## orthorhombic YCuS$_{2}$ (100)/monoclinic GdNbO$_{4}$ (110) junction
r2SCAN+rVV10 results
work of separation: 1.07 J/m2
minimum interfacial distance: 2.26 angstrom
interface dipole (ID): 2.87 eV

## orthorhombic GeSe (100)/hexagonal BaAgP (0001) junction
r2SCAN+rVV10 results
work of separation: 0.60 J/m2
minimum interfacial distance: 3.46 angstrom
interface dipole (ID): 2.15 eV

## monoclinic ZrS$_{3}$ (001)/orthorhombic Sr$_{3}$GeO (100) junction
r2SCAN+rVV10 results
work of separation: 1.30 J/m2
minimum interfacial distance: 2.85 angstrom

## orthorhombic Ca$_{3}$VN$_{3}$ (100)/antiperovskite Sr$_{3}$BiN (100) junction
r2SCAN+rVV10 results
work of separation: 1.83 J/m2
minimum interfacial distance: 2.41 angstrom
interface dipole (ID): 0.27 eV

## hexagonal MoS$_{2}$ (0001)/hexagonal PbI$_{2}$ (0001) [4H polytype] junction
r2SCAN+rVV10 results
work of separation: 0.23 J/m2
minimum interfacial distance: 3.58 angstrom
interface dipole (ID): 0.08 eV

## cubic CuBr (110)/orthorhombic AlGaN$_{2}$ (100) [wurtzite (11-20)] junction
r2SCAN+rVV10 results
work of separation: 0.88 J/m2
minimum interfacial distance: 1.92 angstrom
interface dipole (ID): -0.06 eV

## tetragonal Mo$_{5}$Si$_{3}$ (101)/hexagonal WC (11-20) junction
r2SCAN+rVV10 results
work of separation: 5.12 J/m2
minimum interfacial distance: 2.10 angstrom
CPD: -0.340 eV

## TiSi$_{2}$ (111) (Fddd)/orthorhombic SnS (100) junction
r2SCAN+rVV10 results
remark: this method failed a lab check: work of separation
work of separation: 0.48 J/m2

## Aem2 Ta3S2(010) on Pm-3m TbMg(100)
r2SCAN+rVV10 results
work of separation: 2.10 J/m2
minimum interfacial distance: 2.56 angstrom
CPD: 2.02 eV

## I41/amd Sn(110) on R-3m Ge4As2Te7(0001)
r2SCAN+rVV10 results
remark: this method failed a lab check: work of separation
work of separation: 0.464 J/m2

## tetragonal CoSn$_{2}$ (101)/monoclinic BiVO$_{4}$ (010) junction
r2SCAN+rVV10 results
remark: this method failed a lab check: work of separation
work of separation: 0.567 J/m2

## Fm-3m BaTe(100) on I4/mcm KInTe2(110)
r2SCAN+rVV10 results
work of separation: 0.221 J/m2
minimum interfacial distance: 3.49 angstrom
interface dipole (ID): 0.400 eV

## I-42d CuInSe2(110) on F-43m CuI(110)
r2SCAN+rVV10 results
work of separation: 0.734 J/m2
minimum interfacial distance: 2.34 angstrom
interface dipole (ID): 0.193 eV

## face-centered cubic Ag (111)/tetragonal Hf$_{2}$Ge (112) junction
r2SCAN+rVV10 results
work of separation: 2.30 J/m2
minimum interfacial distance: 2.59 angstrom
CPD: 0.715 eV

## P-3m1 Ni2In3(0001) on P-421m BaSe3(100)
r2SCAN+rVV10 results
remark: this method failed a lab check: work of separation
work of separation: 1.81 J/m2

## B-terminated VB$_{2}$ (0001) with an Au (111) overlayer
r2SCAN+rVV10 results
work of separation: 2.48 J/m2
work of adhesion W$_{ad}$ (at most 2γ_metal): 2.45 J/m2
equilibrium interfacial distance d$_{0}$: 2.14 angstrom